Within r²SCAN+SOC, Al₄Ni₅V in P4/mmm, tetragonal is found to have a V orbital moment for magnetization along the c axis of -0.002 μB and a V orbital magnetic moment (spin quantization axis along a) of -0.005 μB.
Within r²SCAN+SOC, CrPt₂Ru in P4/mmm, tetragonal is found to have a Cr orbital moment for magnetization along the c axis of 0.043 μB and a Cr orbital magnetic moment (spin quantization axis along a) of 0.058 μB.
Within r²SCAN+SOC, AuNiS₂ in R3̄m, rhombohedral is found to have a Ni orbital moment for magnetization along the c axis of 0.041 μB, a S orbital moment for magnetization along the c axis of -0.005 μB, a Ni orbital magnetic moment (spin quantization axis along a) of 0.039 μB and a S orbital magnetic moment (spin quantization axis along a) of 0.001 μB.
Within r²SCAN+SOC, inverse trirutile Cr₂O₆W in P4₂/mnm, tetragonal is found to have a Cr orbital magnetic moment (spin quantization axis along a) of -0.029 μB.
Within r²SCAN+SOC, Bi₂MnSe₄ in C2/m, monoclinic is found to have a Bi orbital moment for magnetization along the b axis of -0.002 μB.
Co₄MnY in F4̄3m, cubic was studied in r²SCAN+SOC, where its Y orbital magnetic moment (spin quantization axis along a) equals -0.008 μB, its Mn orbital magnetic moment (spin quantization axis along a) equals 0.008 μB and its Co orbital magnetic moment (spin quantization axis along a) equals 0.089 μB.
FeHf₃Ru₂ in P4/mmm, tetragonal was studied in r²SCAN+SOC, where its Fe orbital moment for magnetization along the c axis equals 0.021 μB.
Mg₆MnSe₈ in Fm3̄m, cubic was studied in r²SCAN+SOC, where its Mn orbital moment for magnetization along the c axis equals 0.026 μB and its Mn orbital magnetic moment (spin quantization axis along a) equals 0.026 μB.
AgMnTe₃ in R3̄, rhombohedral was studied in r²SCAN+SOC, where its Mn orbital moment for magnetization along the c axis equals 0.058 μB, its Ag orbital magnetic moment (spin quantization axis along a) equals 0.005 μB and its Mn orbital magnetic moment (spin quantization axis along a) equals 0.053 μB.
Ag₂CrF₈Ga in Cmmm, orthorhombic was studied in r²SCAN+SOC, where its Cr orbital moment for magnetization along the b axis equals -0.029 μB and its Cr orbital magnetic moment (spin quantization axis along a) equals -0.029 μB.
Ag₃F₂O in C2/m, monoclinic was studied in r²SCAN+SOC, where its orbital magnetic moment of oxygen with spins along [−0.83 0 1] equals -0.021 μB and its O orbital moment for magnetization along the b axis equals -0.008 μB.
Within r²SCAN+SOC, CoIr₂Sc₄Zn in R3̄m, rhombohedral is found to have an Ir orbital moment for magnetization along the c axis of 0.024 μB and an Ir orbital magnetic moment (spin quantization axis along a) of 0.025 μB.